{"compound": "trigonal Cd₄Mg₂S₅Se", "space_group": "P3m1, #156", "method": "GGA-PBE", "unit-cell volume [Å³]": 308.3, "number of formula units Z": 1}